We ran r²SCAN on TlSrAlF6 (space group Imma) and found that its unit cell volume is 567.7 Å³ and its number of formula units Z is 4.
We ran r²SCAN on hexagonal Au1 O2 Rh1 (space group No. 194) and found that its unit cell volume is 101.9 Å³, its number of atoms in the cell is 8 and its volume per atom is 12.74 Å³.
We ran r²SCAN on monoclinic Ba3 Cu1 O9 Sb2 (space group No. 12) and found that its unit cell volume (Z = 2) is 410.4 Å³.
When tetragonal Sb1 Se3 (space group No. 123) is calculated with GGA-PBE, the unit cell volume (Z = 1) is 102.6 Å³.
We ran SevenNet-l3i5 (machine-learned potential) on hexagonal Ag4 Pt1 Sr1 (space group No. 187) and found that its unit cell volume (6 atoms) is 129.2 Å³.
We ran HSE on orthorhombic Cs3 F1 H2 (space group No. 71) and found that its unit cell volume (Z = 2) is 369.4 Å³.
We ran r²SCAN on hexagonal P1 Pt1 Y1 (space group No. 187) and found that its unit cell volume (Z = 1) is 57.06 Å³.
When tetragonal Ag1 Bi1 F4 (space group No. 123) is calculated with PBEsol+D3(BJ), the unit cell volume (Z = 1) is 88.16 Å³.